First-principles data

When B1 hafnium monocarbide is calculated with GGA-PBEsol, the unit-cell volume (8 atoms) is 97.66 Å³ and the volume per atom is 12.21 Å³.
We ran GFN1-xTB (tight binding) on Ga5AlP6 (P3m1) and found that its unit-cell volume (12 atoms) is 267.8 Å³.